Computed values

NaInS2 (10-14) (R-3m)/boron arsenide (110) (F-43m) interface by r²SCAN+rVV10 → work of separation 0.516 J/m², shortest distance across 1.92 Å, interface dipole -1.07 eV
cubic Mn4GeSe8 (space group F-43m) by r2SCAN → nearest neighbours (Ge–Se) 2.48 Å, nearest neighbours (Mn–Se) 2.51 Å
CaTlSCl (space group R3m), sheet, 3 layers by LDA (remark: doubtful) → surface ionization energy 7.08 eV
monoclinic Li2TeO3 (space group C2/c), at T = 600 K by r²SCAN+rVV10 → cubic forces at classical thermal displacements percent of harmonic 27, four phonon percent of heat carrying phonons scattering 16, tunnelling percent of conductivity 16